First-principles data

formula & symmetry & case & functional & remark & result \\
\hline
Ca2Zn3Ga & Cm & - & r²SCAN & - & Re εr at 633 nm wavelength -6.5; imaginary permittivity ε″ at 633 nm 25 \\
face-centered cubic Pt(111) deposited on rhombohedral AlF3(0001) & - & - & r2SCAN+rVV10 & this method failed a lab check: work of separation & work of separation (WoS) 0.470 J m-2 \\
monoclinic SrBa5O6 & C2/m, no. 12 & N_{O}, lattice site 4i, frac. coords [0.26, 0, 0.75] & r2SCAN with HSE06 band edges & - & E(-/0) - E_VBM 2.23 eV; E_CBM - E(-/0) 1.25 eV \\
tetragonal GaSc5S4 & I4/m, no. 87 & - & r²SCAN & - & S 3p electron count per atom (filled states) 4.8; normalized first moment of the occupied S 3p projected density of states about EF -5.33 eV \\